Computed values

* KVN₂ in No. 122: DFT-PBE volume of the conventional unit cell (16 atoms) 262.4 Å³
* CaZr₂Rh₃ in No. 123: DFT-r2SCAN unit cell volume 112.5 Å³, number of atoms in the cell 6, volume per atom 18.75 Å³